Computed values

We ran DFT-r2SCAN on LiAl2NbO6 (space group R3) and found that its C13 is 79.05 GPa, its C33 is 290.1 GPa, its C44 is 78.41 GPa, its Poisson's ratio from the Hill-averaged bulk and shear moduli is 0.279, its isotropic aggregate VP is 8.181 km s⁻¹ and its speed of sound (shear waves, polycrystal) is 4.532 km s⁻¹.

When the indium aluminum nitride In2AlN3 (space group P-3m1, #164) (under biaxial strain of +0.8% in the (0001) plane) is calculated with PET-MAD-S 1.6 (machine-learned potential), the strain-induced change in total energy is 2.149 meV atom⁻¹ and the mean in-plane stress σ∥ (positive = tensile) is 3.810 GPa.

We ran r2SCAN+rVV10 on La3MgN (space group Pmmm) and found that its spectral extent of optical hyperbolicity is 0.00 eV and its average interband ε₂ between 800 and 2500 nm is 31.

We ran DFT-HSE06 on the potassium silver iron chloride K3Ag2FeCl9 (space group C2/m, #12) and found that its maximum absolute local magnetic moment on Fe (atomic-sphere integration) is 4.05 μB, its maximum absolute local magnetic moment on Ag (atomic-sphere integration) is 0.17 μB and its maximum absolute local magnetic moment on Cl (atomic-sphere integration) is 0.15 μB.

We ran DFT-r2SCAN on the scandium hafnium germanide ScHfGe4 (space group Amm2, #38) and found that its Fermi-level density of states g(EF) in the presence of SOC is 0.26 per eV per atom.

We ran r2SCAN+rVV10 on OsICl6 (space group C2/m, #12) and found that its me* (12° from c*) is 1.4 m_0, its electron effective mass at 12° from the a axis is 2.3 m_0 and its effective electron mass in the b direction is 18 m_0.

We ran DFT-HSE06 on ordered Hf0.5Zr0.5Pd3 (space group P4/mmm, #123) and found that its calculated energy gap is 0.00 eV.

We ran DFT-HSE06 on a Se vacancy in ordered Hg0.25Cd0.75Se (space group P-43m, #215) (remark: further charges may be stable) and found that its (2+/0) CTL above the VBM is 1.00 eV and its (2+/0) CTL below the CBM is 0.06 eV.

We ran DFT-HSE06 on substitutional Ga on the In site in lanthanum indium telluride La4InTe3 (space group I4/mmm, #139) (on 1 of 4 sublattice sites) and found that its substitution energy E_sub is -0.20 eV.

We ran DFT-r2SCAN on the Co-Ag-Zn compound CoAg2Zn5 (space group I4/mmm, #139) and found that its partial DOS of Co 3d states at EF per eV and Co atom is 0.43, its partial DOS of Ag 4d states at EF per eV and Ag atom is 0.027 and its partial DOS of Zn 3d states at EF per eV and Zn atom is 0.005.

We ran r2SCAN+rVV10 on Rh6Sn6SbS5 (space group P-1, #2) (middle impurity pair) and found that its calculated energy of the lowest unoccupied state relative to the highest occupied state is 0.000 eV.

When PbSnH2Cl8 (space group C2/m, #12) is calculated with r2SCAN+rVV10 shifted to the HSE06 gap, the lowest photon energy with direct absorption coefficient α_dir ≥ 1 μm⁻¹ is 4.10 eV, the calculated offset of the absorption onset above the band gap is 0.13 eV, the lowest photon energy with direct absorption coefficient α_dir ≥ 10 μm⁻¹ is 4.96 eV, the direct optical absorption coefficient α at λ = 589 nm is 0.00 per μm and the ideal solar cell efficiency for a 0.5 μm thick absorber with direct absorption only is 0.0 %.

We ran r2SCAN+rVV10 on K3WOS3Cl (space group Pca2_1, #29) and found that its K/G is 1.76, its longitudinal sound velocity vL is 3.53 km s⁻¹, its transverse acoustic velocity is 2.01 km s⁻¹, its mean sound speed is 2.23 km s⁻¹, its Debye temp. is 224 K and its theoretical minimum κL is 0.48 W/mK.

When substitutional N on the S site in indium gallium sulfide InGaS3 (space group Cmc2_1, #36) (Wyck. 4a, frac. coords. 0 0.28 0.24, most defect-favoring growth limit) is calculated with r2SCAN+rVV10 with HSE06 band edges, the formation energy at the VBM for charge state +2 is 1.72 eV, the formation energy at the VBM for charge state 0 is 2.63 eV and the formation energy at the VBM for charge state -1 is 3.44 eV.

When the Sc-Ir-Sn compound Sc8IrSn2 (space group C2/m, #12) is calculated with DFT-r2SCAN, the magnetic moment is 0.00 Bohr magnetons per atom.

We ran DFT-PBEsol on PNO (space group I2_12_12_1, #24) (-1.6% [100] uniaxial strain) and found that its strain-induced change in total energy is 0.915 meV atom⁻¹ and its uniaxial stress σ (positive in tension) is -1.454 GPa.